{"formula": "B2Co14La", "sg": "#139", "xc": "r²SCAN", "density [g/cm3]": 8.38, "energy above the convex hull of competing phases [meV atom⁻¹]": 70, "atomisation energy per atom [eV atom⁻¹]": 4.91, "electronic density of states at the Fermi level N(EF) [per eV per atom]": 0.63}
{"formula": "CuGaLa", "sg": "#12", "xc": "r²SCAN", "NN Ga–Ga separation [Å]": 2.55, "closest Cu–Ga contact distance [Å]": 2.57, "closest La–Cu contact distance [Å]": 3.04}
{"formula": "Pd2AuSn2", "sg": "P3m1", "xc": "r²SCAN", "elastic stiffness constant C11 [GPa]": 150, "elastic stiffness constant C12 [GPa]": 110, "elastic stiffness constant C13 [GPa]": 86.4, "elastic stiffness constant C33 [GPa]": 164, "elastic stiffness constant C44 [GPa]": 11.4, "elastic stiffness constant C14 [GPa]": -6.0}
{"formula": "Ge2PdTb", "sg": "#71", "xc": "r²SCAN", "atomic volume [Å³/atom]": 19}
{"formula": "In3Ga2P2Sb3", "sg": "R3m", "case": "-0.5% uniaxial strain along [0001]", "xc": "GGA-PBEsol", "remark": "without LO-TO splitting", "ω_max(Γ) [cm-1]": 313}
{"formula": "Cs4Y2O4(O2)", "sg": "C2/m", "xc": "r²SCAN", "E_hull [meV atom⁻¹]": 72, "atomisation energy per atom [eV atom⁻¹]": 4.57, "density [g/cm3]": 5.19}
{"formula": "CuK2Se4Ta", "sg": "#70", "xc": "r2SCAN+rVV10 and r2SCAN", "Fröhlich polaron constant α of conduction electrons": 3.48, "conduction-band polaron binding energy [meV]": 59, "hole Fröhlich coupling constant": 3.66, "polaron binding energy Ep (holes) [meV]": 63, "hole polaron effective mass [m0]": 4.8}
{"formula": "Li2O", "sg": "#136", "case": "substitutional N on the O site (N_O), 1/8 substitution", "xc": "r²SCAN", "ΔE_sub [eV]": 5.7}